Ni0.63Cu0.09Si0.28 metallic glass / DFT-r2SCAN (remark: a learned potential made the glass) / density 7.639 g/cm³ / average number of nearest neighbors per atom 11.983 / bond length (mean) 2.478 Å / ΔE_f -0.332 eV per atom